Simulation summary

compound	symmetry	method	hole mass (harmonic mean over directions) [m_e]
ordered InSe0.75S0.25	P3m1	PBEsol+D3(BJ)	0.123